Computed values

DFT-r2SCAN predicts that La₅Ir₂ (space group C2/c) has a maximum ρλ over the transport axes of 29.0 ×10⁻¹⁶ Ω m² and a spin polarization of the current of 10 %.
r2SCAN with HSE06 band edges predicts that K on Ba's site in BaZnO2 (space group P3121) (remark: further charges may be stable) has an acceptor ionization energy (0/-) of 0.63 eV and a (0/-) CTL below the CBM of 3.30 eV.
When GaTe (C2/m) is measured, the formation enthalpy is -78.8 kJ/mol (298 K, calorimetry). LAK gives monoclinic GaTe (space group C2/m) an E_form of -0.5 eV atom⁻¹.
DFT-r2SCAN predicts that AmTaN₃ (space group Pnma) has an Am spin moment magnitude (with SOC) of 4.88 μ_B, a N spin moment magnitude (with SOC) of 0.20 μ_B and a total spin magnetic moment with spin-orbit coupling of 4.84 μB per formula unit.
DFT-r2SCAN gives CoRhPt6 (space group P4/mmm) an E_form of -0.1 eV atom⁻¹.
HSE06 + SOC gives antimony(III) telluride (Sb₂Te₃) (space group P-3m1) a σa/τ (undoped, 300 K) of 0.033 ×10¹⁸ per Ω m s, a σa/τ (undoped, 600 K) of 0.50 ×10¹⁸ per Ω m s, a σa/τ (undoped, 900 K) of 1.9 ×10¹⁸ per Ω m s, an intrinsic σ/τ along c at 300 K of 0.0060 ×10¹⁸ per Ω m s, an intrinsic σ/τ along c at 600 K of 0.12 ×10¹⁸ per Ω m s and an intrinsic σ/τ along c at 900 K of 0.54 ×10¹⁸ per Ω m s.
HSE06 + SOC gives Ag₂HgGeS₄ (space group Pc) a relaxation-time-normalized electrical conductivity of the undoped crystal along its most conductive axis at 900 K of 0.00047 ×10¹⁸ per Ω m s, an intrinsic conductivity per relaxation time σ/τ at 900 K along the second most conductive axis of 0.00042 ×10¹⁸ per Ω m s and a σ/τ (no doping, third principal direction, T = 900 K) of 0.00041 ×10¹⁸ per Ω m s.
DFT-r2SCAN predicts that Pt4Au (space group Immm) has a L* of 89, a CIELAB a* of 0.00, a CIE b* of 5 and a C*ab of 5.
r2SCAN+rVV10 with HSE06 band edges predicts that LaAlO₃ (110) [Pm-3m]/RuSi (110) [P2₁3] has a VBO (LaAlO₃ relative to RuSi) of -3.65 eV and a CBO (LaAlO₃ relative to RuSi) of 0.52 eV.
DFT-HSE06 gives the O 1s level in stannous tungstate (SnWO₄) (space group Pnna) a core-level-to-VBM binding energy difference of 528.35 eV.
MS-PBEl gives Mg₂NiSi (space group P6₃/mmc) (remark: doubtful: it includes the strain energy of another functional's geometry) an E_form of -0.2 eV atom⁻¹.
r2SCAN+rVV10 gives Ba₃AsP (space group P2₁/c) an electron DOS effective mass of 2.2 m_0, an effective conduction band density of states (300 K) of 8e+19 cm^-3, an energy separation between the two lowest conduction bands of 0.00 eV, a mh* of 1.1 m_0, a hole DOS effective mass of 2.1 m_0 and an effective density of states in the valence band at 300 K of 7.8e+19 cm^-3.
PET-OMat-S (machine-learned potential) gives Co4AgIr (space group P4/mmm) a wavenumber of the lowest-lying optical phonon at the Brillouin zone centre (negative if imaginary) of 76.03 cm⁻¹.
DFT-r2SCAN gives the vacancy-Sn pair (VGe–SnGe) in zinc-blende SiGe (long-range-ordered alloy) (remark: Sn_Ge–v_Ge(-1) can rearrange into a lower defect; Sn_Ge(0) can rearrange into a lower defect; v_Ge(-1) can rearrange into a lower defect) a binding energy (positive if bound) for (Sn_Ge-V_Ge)⁻ from Sn_Ge⁰ + V_Ge⁻ of 0.42 eV.
DFT-HSE06 predicts that Na₂CaSnSTe₃ (space group Cm) (+2% (100) biaxial strain) has a calculated VBM–CBM gap of 1.8 eV.
DFT-r2SCAN predicts that Ca₂ZrTiGe₂O₁₀ (space group P-1) (T/K = 300) has a frequency at which the normalised accumulated lattice thermal conductivity reaches 50% of 74 cm⁻¹ and a frequency at which the normalised accumulated lattice thermal conductivity reaches 90% of 353 cm⁻¹.
DFT-r2SCAN predicts that ScCo₄Ga₃ (space group P4/mmm) has an intraband plasma frequency of 3.74 eV, a root-mean-square Fermi velocity of 4.58 ×10⁵ m/s, a figure of merit ρ0λ of 16.8 ×10⁻¹⁶ Ω m², a min. plasma freq. of 2.18 eV, an ωp,max of 4.32 eV and an electrical resistivity times electron mean free path (ρ·λ) for transport along the best axis of 13.0 ×10⁻¹⁶ Ω m².
r2SCAN+rVV10 gives NaLiWS4 (space group Cmcm) an electron DOS effective mass of 1.6 m_0, an effective conduction band density of states (300 K) of 5.2e+19 cm^-3, an energy separation between the two lowest conduction bands of 0.40 eV, a mh* of 1.4 m_0, a hole DOS effective mass of 1.3 m_0 and an effective density of states in the valence band at 300 K of 3.6e+19 cm^-3.
DFT-r2SCAN predicts that Sc₄In₂O₉ (space group P-3c1) (T/K = 600) has a lattice heat conductivity of 4.7 W/(m·K), a phonon thermal conductivity of the isotopically pure crystal of 4.7 W/(m·K), a lattice thermal conductivity at a grain size of 100 nm of 3.4 W/(m·K), a thermal diffusivity α (lattice only) of 1.5 mm²/s, a volumetric specific heat at constant volume of 3.21 MJ/(m³ K) and a heat-capacity-weighted anharmonic linewidth-to-frequency ratio in percent of 3.8.
DFT-PBEsol predicts that AlGa₃P₂AsSb (space group Pmm2) (remark: doubtful) has a me* of 0.11 m_0.
r2SCAN+U predicts that CsFe(SO₄)₂ (space group P-3) has a total magnetic moment per atom of 0.0 μB/atom.
DFT-r2SCAN gives Ag₅BiS₆ (space group C2/m) an E_form of -0.1 eV atom⁻¹.
r2SCAN shifted to the HSE06 gap predicts that Ba₅PuN₄H₂ (space group Amm2) has an a-axis refractive index at 589 nm of 2.89, a real part of the refractive index for E ∥ b at 589 nm of 2.65 and a refractive index n in the crystallographic c direction at λ = 589 nm of 2.76.
DFT-r2SCAN gives Cs₂K₂OIBr (space group I4mm) a mean atomic volume of 38 Å³ per atom.